DFT results

DFT (r2SCAN) predicts that CuMnFeTe4 [P4122] has a unit cell volume of 698.3 Å³, a number of atoms in the cell of 28 and a volume per atom of 24.94 Å³.
DFT (r2SCAN) predicts that NiP4 [C2/c] has a volume of the conventional unit cell (Z = 4) of 308.2 Å³.
DFT (r2SCAN) predicts that InGeTe3 [R-3] has a unit-cell volume (hexagonal axes) of 1004 Å³ and a number of atoms in the cell of 30.
PET-MAD-S 1.6 (machine-learned potential) gives ordered LaMg3.5Cd0.5 [C222] (remark: doubtful: it relaxed to a cell whose proportions differ from the given one's by over 8%) a volume of the conventional unit cell of 528.2 Å³, a number of atoms in the cell of 20 and a volume per atom of 26.41 Å³.